Simulation summary

formula  symmetry  system  theory  density of states within about 0.2 eV of the Fermi energy [states/eV per atom]
intermetallic HfIrAl2  Cmcm, #63  (010) surface, 9.6 Å thick layer  HSE06  0.335
lead carbide (Pb2C)  Fm-3m, #225  -  HSE06  0.112